Computed values

Crystal  Symmetry  Theory  Electrons per atom (filled shells, Ac 5f)  Band centre from the valence band top (filled shells, Ac 5f) [eV]  Electrons per atom (filled shells, O 2p)  Band centre from the valence band top (filled shells, O 2p) [eV]
monoclinic MnNiAc2O6  C2/m  r²SCAN+U  0.4  -2.71  4.9  -2.60